First-principles data

| Formula | Space group | System | Functional | Remark | Result |
|---|---|---|---|---|---|
| Na2SnZrS4 | P2/m | - | rSCAN | doubtful: it includes the strain energy of another functional's geometry | enthalpy of formation -1.38 eV atom⁻¹ |
| BeZn₂SeTeS | #8 | - | DFT (r2SCAN) | - | enthalpy of formation -0.76 eV atom⁻¹ |
| Na₁₁Li₅Ba₁₄N₆ | #216 | (100)-oriented surface, terminated by 2 Na, with 2 Li, Ba, 4 Na and 2 Li beneath | DFT (r2SCAN) | - | work function Φ 2.61 eV |
| Ir₆Sn₅B₂ | #189 | electrons | HSE06 with spin–orbit coupling | - | Seebeck coefficient α for a doping density of 1e+18/cm³ at 600 K 3 μV K⁻¹; Seebeck coefficient α for a doping density of 1e+19/cm³ at 600 K 3 μV K⁻¹; Seebeck coefficient α for a doping density of 1e+20/cm³ at 600 K 2 μV K⁻¹; Seebeck coefficient α for a doping density of 1e+21/cm³ at 600 K -2 μV K⁻¹ |
| Ca₂Pt₂Bi | #15 | - | DFT (r2SCAN) | - | ħω_p 3.09 eV; rms electron group velocity at E_F 4.59 ×10⁵ m/s; ρ_0λ product 25.1 ×10⁻¹⁶ Ω m²; lowest plasma frequency ω_p 2.18 eV; Drude plasma energy (maximum over directions) 4.01 eV; ρλ product along the best axis 15.9 ×10⁻¹⁶ Ω m² |
| Bi-IV | Cmce | -1% uniaxial strain along [010] | DFT (PBEsol) | - | largest Bi–ligand distance in the first coordination shell 3.719 Å; mean transverse strain ε_trans 0.364 % |
| Li₂CuGa₄ | #123 | (111)-oriented surface | DFT (r2SCAN) | - | work function Φ 3.69 eV |
| NiAl₂ | #71 | (100)-oriented surface, thickness t = 7.8 Å | TM | doubtful: it includes the strain energy of another functional's geometry | γ_surf 1.90 J/m2 |
| ScNiGa₂ | #63 | - | PBEsol+DMFT at 600 K with a fixed double counting, paramagnetic | - | DMFT gap in the paramagnetic phase 0.0 eV; mass enhancement m*/m from DFT+DMFT 1.07; electronic specific heat coefficient γ per formula unit from dynamical mean-field theory 3.5 mJ/(mol K²); maximum DMFT instantaneous local moment √⟨m_z²⟩ 1.00 μB; maximum persistent local magnetic moment along one axis in the paramagnetic state (DMFT) 0.00 μB |
| Sr₃TiIrO₇ | #107 | - | DFT (r2SCAN) | - | NN Ti–O separation 1.94 Å; NN Ir–O separation 1.96 Å; NN Sr–O separation 2.43 Å |
| Na₃AlCr₂S₆ | #12 | - | DFT (r2SCAN) | - | valence band edge splitting ΔE_v between spin channels 0.08 eV; width of the fully spin-polarized energy window above the CBM 0.23 eV |
| WMoCr₂C₄ | #166 | - | DFT (r2SCAN) | - | volumetric mass density 9.50 g cm⁻³; formation energy with respect to competing phases 267 meV/atom; energy of cohesion 6.20 eV atom⁻¹; total DOS at the Fermi energy 0.54 per eV per atom |